formula	space group	method	cell volume V [Å³]	number of atoms in the cell
Cu4KS3	P4/mmm, tetragonal	DFT-PBE	142.6	8
Hf5Zr2C7	I4/mmm	PET-OMAD-S (machine-learned potential)	346.8	28